Simulation summary

Q: What does DFT-r2SCAN give for Pd₃S₈ in R3̄?
A: The superconducting Tc (mu* = 0.10) is 1.4 K and the superconducting Tc (mu* = 0.16) is 0.30 K.

Task: estimate the DFT-r2SCAN result for BaIrGe3 in I4mm.
Answer: superconducting Tc (mu* = 0.10) 0.56 K and superconducting Tc (mu* = 0.16) 0.00 K

Task: estimate the DFT-r2SCAN result for NiCu₃ in Pm3̄m.
Answer: superconducting Tc (mu* = 0.10) 0.00 K and superconducting Tc (mu* = 0.16) 0.00 K

Task: estimate the DFT-r2SCAN result for Mg6Cu16Si7-type Zr₆Ni₁₆Ge₇.
Answer: superconducting Tc (mu* = 0.10) 0.00 K and superconducting Tc (mu* = 0.16) 0.00 K

Task: estimate the DFT-r2SCAN result for HfZr₃N in Pm3̄m.
Answer: superconducting Tc (mu* = 0.10) 2.4 K and superconducting Tc (mu* = 0.16) 0.81 K

Task: estimate the DFT-r2SCAN result for HfRhIrZn in F4̄3m.
Answer: superconducting Tc (mu* = 0.10) 0.00 K and superconducting Tc (mu* = 0.16) 0.00 K

Task: estimate the DFT-r2SCAN result for NiP3 in Im-3.
Answer: superconducting Tc (mu* = 0.10) 7.3 K and superconducting Tc (mu* = 0.16) 2.8 K

Task: estimate the DFT-r2SCAN result for Zr₅Ge₃ in P6₃/mcm.
Answer: superconducting Tc (mu* = 0.10) 0.00 K and superconducting Tc (mu* = 0.16) 0.00 K

Q: What does DFT-r2SCAN give for CaMgPd in Pnma?
A: The superconducting Tc (mu* = 0.10) is 0.00 K and the superconducting Tc (mu* = 0.16) is 0.00 K.

Task: estimate the PBEsol with spin–orbit coupling result for rock-salt ThC.
Answer: superconducting Tc (mu* = 0.10) 18 K and superconducting Tc (mu* = 0.16) 11 K

Task: estimate the DFT-r2SCAN result for Y₃Ag₄Ge₄ in Immm.
Answer: superconducting Tc (mu* = 0.10) 0.00 K and superconducting Tc (mu* = 0.16) 0.00 K

Q: What does DFT-r2SCAN give for Sc₂RuAg in P4/mmm?
A: The superconducting Tc (mu* = 0.10) is 0.00 K and the superconducting Tc (mu* = 0.16) is 0.00 K.